| Compound | Space group | Functional | Remark | Result |
|---|---|---|---|---|
| titanium beryllium carbide TiBe2C2 | P-3m1 | r²SCAN | - | net moment 0.00 μB/formula unit |
| lithium cadmium chloride Li2CdCl4 | Cmmm | r2SCAN+rVV10 | - | total spin moment per formula unit 0.00 μB |
| zinc nickel oxide ZnNiO2 | R-3m | r2SCAN+U | - | net magnetic moment 0.00 μB per formula unit |
| potassium silver ruthenium chloride KAgRuCl6 | P312 | r²SCAN | another spin order may be lower | M_tot per f.u. 2.00 Bohr magnetons |
| intermetallic Ra2Ba2Pd11Cd2 | R-3m | r²SCAN | - | net magnetic moment 0.00 μB per formula unit |
| orthorhombic chromium(III) molybdate | - | r2SCAN+U | - | net magnetic moment 0.00 μB per formula unit |
| Ag2ZnSnS4 | I-42m | r²SCAN | - | magnetic moment 0.00 μB/formula unit |
| sodium strontium neptunium chloride NaSrNpCl6 | P-31c | r2SCAN+U | - | magnetic moment 4.00 μB per formula unit |
| Ag2I3Br4 | R-3m | vdW-DF3-opt2 | - | total spin moment 0.00 μB per formula unit |
| intermetallic CrFe2Rh | I4/mmm | WC | doubtful | net magnetic moment 2.16 μB per formula unit |
| potassium samarium oxide KSmO2 | I41/amd | r2SCAN+rVV10 | 4f moments left out | M_tot per f.u. 0.00 Bohr magnetons |
| intermetallic Co10NiCu | P3m1 | r²SCAN | another spin order may be lower | net magnetic moment 18.34 μB per formula unit |